DFT results

## Sn3Te2Se in Pnma, temperature: 300
r²SCAN+rVV10 results
κ_ph ∥ c (300 K, BTE, r2SCAN): 0.76 W/(m·K)

## monoclinic BiCs4Sb3 in P2_1, temperature: 300
r²SCAN results
κ_ph ∥ c (300 K, BTE, r2SCAN): 0.18 W/(m·K)

## hexagonal sodium fluoride in P6_3/mmc, temperature: 300
r²SCAN results
κ_ph ∥ c (300 K, BTE, r2SCAN): 8.19 W/(m·K)
expt.: NaF (cubic, Fm-3m): thermal conductivity = 22 W/(m K) (single crystal, 250 K)

## Na2LaAg(BO3)2 in P21/c, temperature: 300
r²SCAN results
κ_ph ∥ c (300 K, BTE, r2SCAN): 0.93 W/(m·K)

## orthorhombic Al6Sb4Te3 in Imm2, temperature: 300
r²SCAN+rVV10 results
κ_ph ∥ c (300 K, BTE, r2SCAN): 2.19 W/(m·K)

## rhombohedral zinc germanate in R-3, temperature: 300
r²SCAN results
κ_ph ∥ c (300 K, BTE, r2SCAN): 6.96 W/(m·K)

## tetragonal ordered Hg0.5Cd0.5SnP2 in I-4, temperature: 300
r²SCAN+rVV10 results
κ_ph ∥ c (300 K, BTE, r2SCAN): 4.47 W/(m·K)

## tetragonal Al2HgGeAs4 in I-42m, temperature: 300, grain: 50
r²SCAN+rVV10 results
κ_ph ∥ c (300 K, BTE, r2SCAN): 5.40 W/(m·K)
fraction of lattice thermal conductivity κ_L retained in 50 nm grains at 300 K in r2SCAN with van der Waals interactions: 43 %

## hexagonal Al2KGeAs in P6_3mc, temperature: 300
r²SCAN+rVV10 results
κ_ph ∥ c (300 K, BTE, r2SCAN): 1.90 W/(m·K)

## wurtzite BeTe in P63mc, temperature: 300
r²SCAN+rVV10 results
κ_ph ∥ c (300 K, BTE, r2SCAN): 61.53 W/(m·K)

## monoclinic TaSn2Pb4SbO13 in C2, temperature: 300
r²SCAN results
κ_ph ∥ c (300 K, BTE, r2SCAN): 0.96 W/(m·K)

## rhombohedral YAlB2O6 in R-3, temperature: 300, grain: 20
r²SCAN results
κ_ph ∥ c (300 K, BTE, r2SCAN): 9.88 W/(m·K)

## rhombohedral ordered Mg0.75Cd0.25S in R-3m, temperature: 300
r²SCAN+rVV10 results
κ_ph ∥ c (300 K, BTE, r2SCAN): 2.93 W/(m·K)

## orthorhombic ordered Mg0.8Zn0.2Se in Cmc2_1, temperature: 300
r²SCAN results
κ_ph ∥ c (300 K, BTE, r2SCAN): 14.00 W/(m·K)
lattice thermal conductivity enhancement on isotopic purification at 300 K (r2SCAN): 5.4 %